Pm-3m SrMg(110) on P63mc AlN(10-10) by r²SCAN+rVV10 -> shortest nearest-neighbor distance across the interface 2.09 Å, interfacial dipole shift -0.847 eV
orthorhombic NiSi(011)/cubic CdTe(100) stack by r²SCAN+rVV10 -> shortest nearest-neighbor distance across the interface 2.52 Å, interfacial dipole shift -0.77 eV
P6/mmm LaCu2(0001) on Pca21 HfO2(100) by r²SCAN+rVV10 -> shortest nearest-neighbor distance across the interface 2.31 Å, interfacial dipole shift -1.04 eV
monoclinic ZrTe₃(001)/triclinic Ca₂V₂O₇(001) stack by r²SCAN+rVV10 -> shortest nearest-neighbor distance across the interface 2.97 Å, interfacial dipole shift 0.0474 eV
hexagonal MoP(10-11)/SnSe(010) (Cmcm) stack by r²SCAN+rVV10 -> shortest nearest-neighbor distance across the interface 2.65 Å, interfacial dipole shift 0.560 eV
cubic Pd(111)/trigonal HfS₂(0001) stack by r²SCAN+rVV10 -> shortest nearest-neighbor distance across the interface 2.25 Å, interfacial dipole shift -0.0448 eV
hexagonal WC(11-20)/cubic CaF₂(111) stack by r²SCAN+rVV10 -> shortest nearest-neighbor distance across the interface 2.18 Å, interfacial dipole shift 1.72 eV
trigonal SnS₂(0001)/cubic Si(111) stack by r²SCAN+rVV10 -> shortest nearest-neighbor distance across the interface 2.15 Å
tetragonal In(001)/tetragonal NbP(001) stack, coincidence cell 2 by r²SCAN+rVV10 -> shortest nearest-neighbor distance across the interface 2.97 Å
P63/mmc Co(0001) on R-3m AgScO2(0001) by r²SCAN+rVV10 -> shortest nearest-neighbor distance across the interface 2.52 Å, interfacial dipole shift 1.21 eV
hexagonal Ti₂AlN(0001)/trigonal CaZn₂P₂(0001) stack by r²SCAN+rVV10 -> shortest nearest-neighbor distance across the interface 2.52 Å, interfacial dipole shift 0.99 eV
hexagonal MgB₂(0001)/cubic Ti₃InN(111) stack, coincidence cell 2 by r²SCAN+rVV10 -> shortest nearest-neighbor distance across the interface 2.32 Å